Formula & Symmetry & Case & Functional & Result & experiment \\
\hline
CoNi$_{2}$Si$_{6}$ & I4/mmm & +1% uniaxial strain along [100] & DFT-PBEsol & DOS within ~0.2 eV of E$_{F}$ 0.172 states/eV per atom & - \\
Ca$_{2}$BN$_{2}$Cl & R-3m & - & DFT-r2SCAN & calculated density 2.44 g/cm3; decomposition energy ΔE$_{d}$ (compound minus competing phases) -48 meV atom⁻¹; cohesive energy 5.29 eV per atom & Ca2BN2Cl (orthorhombic): density = 2.5 g/cm³ (from X-ray cell) \\
Nb (niobium metal) & - & - & DFT-PBEsol & elastic stiffness c44 17.77 GPa; ν (Hill average) 0.423; longitudinal acoustic velocity (polycrystalline average) 5.028 km s⁻¹; aggregate shear-wave velocity V$_{S}$ 1.839 km s⁻¹; Debye characteristic temperature from elastic data 239.6 K & C44 = 28.73 GPa (bcc, single crystal, 300 K), Poisson's ratio = 0.38, longitudinal speed of sound = 4.92 km/s (polycrystal, 293 K), transverse speed of sound = 2090 m/s, or 2.09 km/s, Debye temperature = 275 K (low-temperature value) \\
cubic BTO & Pm-3m & -0.8% biaxial strain in the (001) plane & rigid-ion Morse (force field) & strain-induced change in total energy 1.094 meV atom⁻¹; mean in-plane stress σ$_{∥}$ (positive = tensile) -1.728 GPa & - \\